DFT results

## Fe2 Pd9 Zn1 [P4/mmm]
DFT (r2SCAN) results
unit cell volume (Z = 1): 173.0 Å³

## B2 ZnY
DFT (LDA) results
unit cell volume (Z = 1): 41.90 Å³

## Au1 Ca2 P1 [R3m]
WC results
unit cell volume (hexagonal axes): 307.7 Å³
number of formula units Z: 3

## C6H11Cl3O2 [P21/c]
optPBE-vdW results
unit cell volume (88 atoms): 908.3 Å³

## Ce1 Co1 F6 K1 [P3̄1c]
r2SCAN+U results
unit cell volume: 318.4 Å³
number of atoms in the cell: 18

## Ba1 C1 N2 [Pnnm]
r2SCAN+rVV10 results
unit cell volume: 152.6 Å³
number of atoms in the cell: 8

## H6 Mg2 Rh1 [Fm3̄m]
r2SCAN+rVV10 results
unit cell volume (36 atoms): 281.9 Å³
volume per atom: 7.830 Å³

## Ga4 In1 N6 Sc1 [P3m1]
MACE-MPA-0 (machine-learned potential) results
unit cell volume: 153.7 Å³
number of atoms in the cell: 12
volume per atom: 12.81 Å³

## C3 Hf2 Mo1 [P3̄m1]
DFT-PBEsol results
unit cell volume: 68.60 Å³
number of atoms in the cell: 6

## SbI [C2/m]
rev-vdW-DF2 results
unit cell volume: 611.2 Å³
number of atoms in the cell: 16

## RhCu3 [I4/mmm]
DFT (r2SCAN) results
unit cell volume (Z = 2): 97.52 Å³
volume per atom: 12.19 Å³

## Ba1 Cd1 Cs2 Sb2 [Pmc2₁]
r2SCAN+rVV10 results
unit cell volume (Z = 2): 467.8 Å³
volume per atom: 38.98 Å³

## ordered W₀.₅Mo₀.₅ [Fd3̄m]
r2SCAN+SOC results
unit cell volume (16 atoms): 252.5 Å³

## Pt1 S1 Se5 Sn2 [P3m1]
rVV10 results
unit cell volume (Z = 1): 220.7 Å³
volume per atom: 24.53 Å³

## Si2 Ti1 Zr1 [Pmn2₁]
DFT (r2SCAN) results
unit cell volume: 129.8 Å³
number of formula units Z: 2

## As1 Bi3 Ca2 Mg4 [Cm]
MACE-MPA-0 (machine-learned potential) results
unit cell volume: 577.4 Å³
number of atoms in the cell: 20
volume per atom: 28.87 Å³